Computed values

When Ag2VO3F (P21/c) is calculated with r²SCAN, the minimum vanadium–oxygen bond distance d_min is 1.67 angstrom, the minimum vanadium–fluorine bond distance d_min is 2.02 angstrom and the minimum silver–oxygen bond distance d_min is 2.19 angstrom.